First-principles data

[PET-OMAD-S+D3(BJ) (machine-learned potential)] 2H-WS2: unit-cell volume (Z = 2) = 99.16 Å³
[r2SCAN+rVV10] MnSeF (space group P3m1): cell volume V (Z = 1) = 52.35 Å³